Pb₇S₅Se₂ [P1̄]
functional: r²SCAN
unit cell volume (Z = 1): 384.1 Å³
volume per atom: 27.44 Å³

rock-salt tin monotelluride
functional: GGA-PBEsol
cell volume (8 atoms): 248.7 Å³

Sn5S2Se3 [R-3m]
functional: HSE
cell volume (hexagonal axes): 783.3 Å³
number of formula units Z: 3

HfZrO₄ (HZO) [Cmmm]
functional: DFT-LDA
volume of the unit cell (12 atoms): 147.7 Å³
volume per atom: 12.31 Å³

Ba2SrZr3O9 [P4/mmm]
functional: GGA-PBE
volume of the conventional unit cell (15 atoms): 223.7 Å³
volume per atom: 14.91 Å³

NaCu₃O₂ [Ibam]
functional: r²SCAN
unit cell volume: 304.8 Å³
number of formula units Z: 4

Zr₂Te₃Se [Cm]
functional: r²SCAN
unit cell volume (12 atoms): 311.6 Å³
volume per atom: 25.96 Å³

Ni₂O₃ (dinickel trioxide) [R3̄]
functional: r2SCAN+U
volume of the conventional unit cell (hexagonal axes, 30 atoms): 272.7 Å³

CsKWF6 [P4/nmm]
functional: PET-MAD-S 1.6 (machine-learned potential)
conventional cell volume: 328.8 Å³
number of atoms in the cell: 18
volume per atom: 18.27 Å³

Pb₂HfOS₃ [Immm]
functional: MACE-MPA-0 (machine-learned potential)
volume of the unit cell (Z = 2): 313.5 Å³

Au₃VSe₄ [P4̄3m]
functional: GGA-PBEsol
unit cell volume: 212.5 Å³
number of atoms in the cell: 8

SrTiO3 [P21/m]
functional: GGA-PBEsol
conventional cell volume (10 atoms): 161.2 Å³

Th3P4-type La₃Se₄
functional: r²SCAN
cell volume: 754.6 Å³
number of formula units Z: 4
volume per atom: 26.95 Å³

Pb4TeSe3 [Pm-3m]
functional: DFT-LDA
unit cell volume: 231.5 Å³
number of formula units Z: 1

Ag₂NiSn [P4/nmm]
functional: PET-OMat-S (machine-learned potential)
unit cell volume (Z = 2): 136.9 Å³
volume per atom: 17.11 Å³

Fe2O3 [Imma]
functional: r2SCAN+U
cell volume V (80 atoms): 880.8 Å³